monoclinic Ag2 Ba2 F7 (No. 12); r²SCAN; ⟨μ_spin(Ag)⟩ including induced moments 0.50 μ_B
Ag3ZrBr8 (R-3m); r²SCAN+rVV10; average volume per atom 28.4 Å³/atom
monoclinic ZrO2 (P21/c), N on O's site next to interstitial H; HSE (remark: N_O–H_i(+6) may not be converged; N_O–H_i(+5) may not be converged); trap level Et − Ev (+6/+5) 0.77 eV; trap depth Ec − Et (+6/+5) 4.43 eV
rhombohedral S2 Se4 Zr3 (No. 146), under 0.5 GPa pressure; SevenNet-l3i5+D3(BJ) (machine-learned potential); softest optical mode frequency at q = 0 (negative if unstable) 67.95 1/cm
crystalline Ni3Al–a-ZrO2 interface, interfacial oxygen 2 nm⁻²; r²SCAN (remark: a learned potential made the glass); work function Φ of the detached electrode 4.959 eV; unrelaxed W_sep 2.441 J m⁻²
hexagonal Ba1 O3 Ti1 (No. 194); r²SCAN (remark: has imaginary modes); maximum imaginary frequency in the phonon spectrum (given as negative) -133 1/cm; largest phonon frequency in the Brillouin zone 771 1/cm
tetragonal Ag1 Pd2 Zn9 (No. 123); r²SCAN; reflectance (λ = 450 nm) 65 %; reflectance (λ = 550 nm) 69 %; reflectance (λ = 633 nm) 72 %; reflectance (λ = 650 nm) 72 %
L12 ScRh3(100)/t-HfO2(001) interface; r²SCAN+rVV10 with HSE06 band edges (remark: this method failed a lab check: a barrier's change between two metals on one substrate); electron barrier height 1.27 eV; hole barrier height 5.04 eV
rhombohedral Hf2 Ni9 Y1 (No. 166); r²SCAN; stiffness matrix element C11 292 GPa; stiffness matrix element C12 135 GPa; stiffness matrix element C13 119 GPa; stiffness matrix element C33 317 GPa; stiffness matrix element C44 67.7 GPa; stiffness matrix element C14 12.0 GPa
tetragonal Ca1 Hf4 Pd5 (No. 123); r²SCAN; 5d orbital population per Hf atom (occupied states) 2.9; band center ε_5d − EF of occupied Hf states -2.81 eV; 4d orbital population per Pd atom (occupied states) 9.2; band center ε_4d − EF of occupied Pd states -3.92 eV
Au2Al2Sn (I4/mmm); r²SCAN; ΔHf -0.22 eV per atom
orthorhombic As6 B1 Ga3 In2 (No. 25); GGA-PBEsol; softest optical mode frequency at q = 0 (negative if unstable) 37.02 1/cm; direction-averaged lattice contribution to the thermal conductivity at 300 K 8.618 W/(m K); isotopically pure lattice thermal conductivity κ_pure at 300 K, averaged over x, y and z 8.689 W/(m K)
B-V2O5 (No. 15), (111)-oriented surface, terminated by O over O and O, from the bulk band edges; r²SCAN; surface electron affinity 6.29 eV; vs lab value: V2O5 (Pmmn): surface electron affinity = 6.46 eV
monoclinic Rb2 Sc1 Te4 Y1 (No. 10), Nd_Y center, growth conditions most conducive to defect formation; r²SCAN+rVV10 with HSE06 band edges; formation energy (EF = Eg/2) 0.17 eV
orthorhombic Ge1 Li4 O4 (No. 63), Ge_i center; HSE; trap level Et − Ev (0/-1) 4.88 eV; trap depth Ec − Et (0/-1) 1.31 eV; trap level Et − Ev (-1/-2) 5.17 eV; trap depth Ec − Et (-1/-2) 1.02 eV
tetragonal Sc3 Tl2 Zn1 (No. 123); r²SCAN; ΔHf -0.37 eV per atom
orthorhombic Ba1 Li1 Sb1 Se3 (No. 55); r²SCAN+rVV10 shifted to the HSE06 gap; long-wavelength index of refraction 2.44; ε∞ 5.97; index of refraction n for 589 nm light 2.67; static electronic birefringence 0.036; optical birefringence at 589 nm 0.063; E_onset (direct absorption, α = 1/μm) 2.53 eV
monoclinic Al1 Ge4 Ni2 Y4 (No. 12); r²SCAN; free-carrier plasma energy without interband screening 2.62 eV; lowest bare plasma energy over all polarisations 2.21 eV; first (lowest) plasmon energy 15.62 eV; percentage of solar radiation absorbed by an opaque slab 49 %; luminous transmittance T_lum for a 10 nm thin film 23 %; hyperbolic bandwidth 0.00 eV
Y3Al (P63/mmc); r²SCAN; CIELAB lightness 76; a* value 0.00; b* 3; CIELAB chroma 3
KZnPO4 (Pna21); r²SCAN; average atomic basin volume of potassium from Bader analysis 19.9 Å3; average atomic basin volume of zinc from Bader analysis 10.9 Å3; average atomic basin volume of phosphorus from Bader analysis 2.8 Å3; average atomic basin volume of oxygen from Bader analysis 16.6 Å3
L21 Co2FeAl, uniaxially strained by -2.4% along [001]; DFT-LDA; calculated E_gap 0.00 eV
rhombohedral Bi2 Ge1 Se4 (No. 166); r²SCAN+rVV10; average electron effective mass 0.20 mₑ
Fe5Al4Si (P4/mmm), -3% biaxial strain in the (110) plane; r²SCAN+SOC; density of electronic states g(E) within roughly 0.2 eV on either side of the Fermi level 0.791 states/eV per atom; maximum spin magnetic moment on a single atom 0.865 μ_B; max. abs. orbital moment on a single atom 0.041 μ_B
Zr4TaN4 (I4/m); r²SCAN; elastic shear modulus 143 GPa; Young's modulus E 359 GPa; negative ratio of transverse to axial strain 0.25; density 8.58 g/cc; K 244 GPa; Ranganathan–Ostoja-Starzewski anisotropy index 0.16